Simulation summary

Task: estimate the r²SCAN result for orthorhombic W5CrIr6 (space group #71).
Answer: average volume per atom 14.7 Å3/atom

Q: What does r²SCAN give for tetragonal TaVAl2 (space group #139)?
A: The average volume per atom is 15.3 Å3/atom.

Task: estimate the rev-vdW-DF2 result for monoclinic PtTa2S4Se2 (space group #12).
Answer: average volume per atom 20.2 Å3/atom

Task: estimate the r²SCAN result for Ba2MgSi (space group Amm2).
Answer: average volume per atom 37.6 Å3/atom